Simulation summary

Calculations on barium copper selenide (BaCu4Se3) (Cmcm) with r2SCAN yield a total magnetic moment of 0.00 μB per formula unit.